Crystal; Space group; Theory; Cell volume V (Z = 1) [Å³]
cubic CoPt intermetallic; Pm-3m; PBE; 27.28